Compound & Space group & Theory & Heat capacity C$_v$ at 50 K [J/(mol K)] & Heat capacity C$_v$ at 100 K [J/(mol K)] & Heat capacity C$_v$ at 200 K [J/(mol K)] & Heat capacity C$_v$ at 298 K [J/(mol K)] & Heat capacity C$_v$ at 600 K [J/(mol K)] & Heat capacity C$_v$ at 1000 K [J/(mol K)] \\
\hline
IrPS & P2$_1$3 & r2SCAN meta-GGA & 7.2 & 24.0 & 49.8 & 61.2 & 71.1 & 73.5 \\
BeMgTe$_2$ & Pmn2$_1$ & r2SCAN+rVV10 & 31.2 & 54.4 & 79.2 & 88.8 & 96.8 & 98.8 \\